ZnGeO3 in C2/c, monoclinic; DFT-r2SCAN; nearest neighbours (Ge–O): 1.72 Å; nearest neighbours (Zn–O): 1.97 Å
Ba2Ag3Zn in Fmmm, orthorhombic; DFT-r2SCAN; nearest neighbours (Ag–Zn): 2.67 Å; nearest neighbours (Ba–Ag): 3.52 Å